Simulation summary

chalcopyrite magnesium germanium arsenide
functional: G₀W₀@r²SCAN, before the exciton
calculated Eg (G0W0, no excitonic correction): 1.70 eV